{"compound": "Li5 N4 Rh1", "space_group": "P4/m", "system": "spin-orbit: if heavy", "method": "isotropic Eliashberg theory in r²SCAN", "superconducting temperature by isotropic Eliashberg theory in r2SCAN, with any correction for spin-orbit coupling [K]": 2.6}